DFT results

DFT (r2SCAN) predicts that BeIrWB₃ [No. 31] (without spin polarization) has a density of 12.01 g/cm³, a cohesive energy of 6.51 eV/atom and a states at Fermi level of 0.18 per eV per atom.

r2SCAN+rVV10 predicts that HgPb₂O₂Cl₂ [No. 12] has a density of 7.92 g/cm³, an energy above competing phases of -50 meV/atom and a cohesive energy of 3.39 eV/atom.

r2SCAN+U+rVV10 gives CoNiTl₂Cl₆ [No. 123] a density of 5.43 g/cm³ and an energy above competing phases of 29 meV/atom.

DFT (r2SCAN) predicts that CrSi₂ [No. 139] has a density of 5.16 g/cm³, a cohesive energy of 4.54 eV/atom and a states at Fermi level of 0.05 per eV per atom. Experimentally, CrSi2 (C40, P6222) has a density of 5 g/cm³ (pycnometry).

DFT (r2SCAN) gives Sc2Mn3Fe [Cmcm] a density of 5.38 g/cm³, an energy above competing phases of 70 meV/atom, a cohesive energy of 3.81 eV/atom and a states at Fermi level of 0.53 per eV per atom.

DFT (r2SCAN) predicts that ZrCdCs₂Se₄ [No. 70] has a density of 2.93 g/cm³, an energy above competing phases of 118 meV/atom and a cohesive energy of 3.58 eV/atom.

r2SCAN+rVV10 gives TlPbI3 [Cmcm] a density of 6.48 g/cm³, an energy above competing phases of -1 meV/atom and a cohesive energy of 2.70 eV/atom. Experiment gives it a density of 6.6 g/cm³ (measured density).

r2SCAN+D4 gives CdBiO₂Br [No. 63] a density of 7.54 g/cm³ and an energy above competing phases of 48 meV/atom.

DFT (r2SCAN) gives Co₄MnY [No. 65] a density of 7.18 g/cm³, a cohesive energy of 4.49 eV/atom and a states at Fermi level of 0.66 per eV per atom.

DFT (r2SCAN) predicts that layered perovskite TiSr₂O₄ has a density of 5.01 g/cm³, an energy above competing phases of -11 meV/atom and a cohesive energy of 6.14 eV/atom. Measurements on it find a density of 4.7 g/cm³.

DFT (r2SCAN) predicts that KSn2(PO4)3 [R-3c] has a density of 3.73 g/cm³, an energy above competing phases of 8 meV/atom and a cohesive energy of 5.15 eV/atom. In the lab, KSn2(PO4)3 (NASICON type, R-3) shows a density of 3.9443 g/cm³ (single crystal, 298 K, X-ray density, single-crystal X-ray diffraction).

r2SCAN+D4 predicts that C₂NS₂Br₃ [No. 11] has a density of 2.69 g/cm³ and an energy above competing phases of 293 meV/atom.

DFT (r2SCAN) gives KGeAs [No. 186] a density of 3.79 g/cm³, an energy above competing phases of 34 meV/atom and a cohesive energy of 2.93 eV/atom.

r2SCAN+D4 gives AuSBr [No. 14] a density of 6.49 g/cm³ and an energy above competing phases of -5 meV/atom.

r2SCAN+rVV10 predicts that Ir₂KB₂ [No. 139] has a density of 8.27 g/cm³, a cohesive energy of 6.02 eV/atom and a states at Fermi level of 0.24 per eV per atom.

DFT (r2SCAN) gives cubic MnRbCl₃ a density of 3.22 g/cm³, an energy above competing phases of -10 meV/atom and a cohesive energy of 3.50 eV/atom. In the lab, MnRbCl3 (hexagonal, hexagonal BaTiO3 type, P63/mmc) shows a density of 3.1 g/cm³ (immersion).

DFT (PBEsol) predicts that InCaSe₂ [No. 129] has a density of 5.17 g/cm³ and a states at Fermi level of 0.18 per eV per atom.

DFT (PBEsol) gives chalcopyrite InLiTe₂ a density of 4.826 g/cm³, a mean distance to the nearest neighbour of 2.746 Å, a lattice constant a of 6.419 Å, a lattice constant c of 12.59 Å and a mean distance from Li to its 4 nearest neighbours of 2.729 Å. When it is measured, the density is 4.87 g/cm³ (tetragonal) and a = 6.398, c = 12.46 Å (chalcopyrite).

r2SCAN+rVV10 predicts that Ba2ScRuO6 [Fm-3m] has a density of 6.42 g/cm³, an energy above competing phases of -109 meV/atom and a cohesive energy of 6.09 eV/atom.

DFT (PBE) predicts that NiCoTa [No. 74] has a density of 12.92 g/cm³, an energy above competing phases of 70 meV/atom, a cohesive energy of 6.21 eV/atom and a states at Fermi level of 0.90 per eV per atom.

r2SCAN+rVV10 gives AlScCl₆ [No. 146] a density of 2.49 g/cm³, an energy above competing phases of 11 meV/atom and a cohesive energy of 4.13 eV/atom.

DFT (r2SCAN) gives CuNi₅SiAs₂ [No. 38] a density of 8.15 g/cm³, a cohesive energy of 4.45 eV/atom and a states at Fermi level of 0.51 per eV per atom.

DFT (r2SCAN) gives Fe₃Li₈N₆ [No. 9] a density of 3.10 g/cm³, a cohesive energy of 3.76 eV/atom and a states at Fermi level of 0.057 per eV per atom.

DFT (r2SCAN) gives Rh₄Li₃B₄ [No. 2] a density of 5.62 g/cm³, an energy above competing phases of 65 meV/atom, a cohesive energy of 5.09 eV/atom and a states at Fermi level of 0.15 per eV per atom.

r2SCAN+rVV10 gives Tl₂TeBr₆ [No. 225] a density of 5.78 g/cm³, an energy above competing phases of 16 meV/atom and a cohesive energy of 2.46 eV/atom.

DFT (PBEsol) gives GaSb-I (+2% isotropic strain within the (110) plane) a density of 5.414 g/cm³, a mean distance to the nearest neighbour of 2.661 Å, a shortest distance from Ga to its first shell of neighbours of 2.661 Å, a longest distance from Ga to its first shell of neighbours of 2.684 Å and a strain normal to the (110) plane of -1.064 %. Measurements on unstrained GaSb (zincblende, F-43m) find a density of 5610 kg/m³ (298 K).

r2SCAN+D4 gives CCl₄ [No. 63] a density of 2.02 g/cm³.

DFT (r2SCAN) gives VNiS₂ [No. 164] (without spin polarization) a density of 5.41 g/cm³, a cohesive energy of 4.53 eV/atom and a states at Fermi level of 1.097 per eV per atom.

DFT (r2SCAN) predicts that Zr4Rh5Sn4 [P-43m] has a density of 8.73 g/cm³, a cohesive energy of 5.67 eV/atom and a states at Fermi level of 0.81 per eV per atom.

DFT (r2SCAN) gives Ni₂YAs₃ [No. 139] a density of 6.54 g/cm³, an energy above competing phases of 130 meV/atom, a cohesive energy of 4.34 eV/atom and a states at Fermi level of 0.44 per eV per atom.

DFT (r2SCAN) gives SnZnP₁₄ [No. 62] a density of 3.02 g/cm³ and a cohesive energy of 3.35 eV/atom.

r2SCAN+U gives Fe₃Li₅O₈ [No. 12] a density of 3.95 g/cm³ and an energy above competing phases of 27 meV/atom.